Rb2Cu2VTe4 [C222] was studied in r2SCAN+rVV10, where its Bader partial charge averaged over Rb sites equals 0.79 e, its Bader partial charge averaged over Cu sites equals 0.19 e, its Bader partial charge averaged over V sites equals 1.16 e and its Bader partial charge averaged over Te sites equals -0.78 e.
Within r2SCAN + spin-orbit coupling, CB electrons in Ag4HgGe2S7 [Cc] is found to have a maximum PF/τ at 300 K of 1.6 ×10¹⁰ W/(m K² s), a maximum PF/τ at 600 K of 4.3 ×10¹⁰ W/(m K² s) and a maximum PF/τ at 900 K of 7.5 ×10¹⁰ W/(m K² s).
IrSi2 [Pbca] was studied in HSE06, where its calculated bandgap equals 0.00 eV.
Sr2PtLi [R3m] was studied in optB86b-vdW, where its average DOS within approximately ±0.2 eV of the Fermi level equals 0.657 states/eV per atom.